formula & symmetry & system & method & remark & result \\
\hline
Al$_{7}$BN$_{8}$ & Cm, no. 8 & interstitial N (N$_{i}$) & r2SCAN with HSE06 band edges & further charges may be stable & (3+/2+) level's depth below the conduction band minimum 4.44 eV; (2+/0) level relative to the valence band maximum 1.48 eV; (2+/0) level's depth below the conduction band minimum 3.61 eV; (0/1−) level relative to the valence band maximum 2.66 eV; (0/1−) level's depth below the conduction band minimum 2.43 eV \\
Sc2SSeTe & P21/m & - & r2SCAN+D3(BJ) & - & heat of formation -1.8 eV/atom \\